Computed values

When NaIn2PSe2 (I-4m2, tetragonal) is calculated with r²SCAN+rVV10, the volume of the unit cell (Z = 2) is 342.1 Å³.

We ran CHGNet 0.3.0 (machine-learned potential) on Cd5MgS5Se (P31m, trigonal) and found that its unit cell volume (12 atoms) is 315.7 Å³.

When In3AsS2 (Immm, orthorhombic) is calculated with GGA-PBEsol, the volume of the conventional unit cell (12 atoms) is 262.9 Å³ and the volume per atom is 21.91 Å³.

We ran MACE-MPA-0 (machine-learned potential) on Ti4In2CO (P-3m1, trigonal) and found that its unit-cell volume is 119.4 Å³ and its number of atoms in the cell is 8.

We ran AM05 on NaLi2BiBr6 (R3) and found that its unit-cell volume (hexagonal axes, Z = 3) is 855.4 Å³ and its volume per atom is 28.51 Å³.

We ran PET-MAD-S 1.6 (machine-learned potential) on WTiRu6 (P-6m2) and found that its conventional cell volume is 112.1 Å³ and its number of formula units Z is 1.

We ran r²SCAN+rVV10 on Sm6Ge3Se14 (P3, trigonal) and found that its cell volume is 572.5 Å³ and its number of formula units Z is 1.

We ran r²SCAN on LuZrFe8B2 (P6/mmm, hexagonal) and found that its cell volume (Z = 1) is 150.4 Å³.

When RbLiN2H4S2O6 (P-1, triclinic) is calculated with r²SCAN, the unit cell volume is 769.3 Å³ and the number of atoms in the cell is 64.

When LiBiWO6 (Imma, orthorhombic) is calculated with r²SCAN, the volume of the unit cell (36 atoms) is 570.2 Å³.

We ran OFR2 on Ti4TaC4 (I4/m, tetragonal) and found that its cell volume V (Z = 2) is 204.5 Å³ and its volume per atom is 11.36 Å³.

When Zr2AlC MAX phase is calculated with r²SCAN+SOC, the unit cell volume is 139.1 Å³ and the number of atoms in the cell is 8.